Calculated properties

MACE-MPA-0 (machine-learned potential) run on Al6GaP7 [R3m, No. 160] finished: unit-cell volume (hexagonal axes) = 870.2 Å³, number of atoms in the cell = 42, volume per atom = 20.72 Å³
DFT (r2SCAN) run on Mg3Tm [Pm-3m] finished: volume of the unit cell (Z = 1) = 103.2 Å³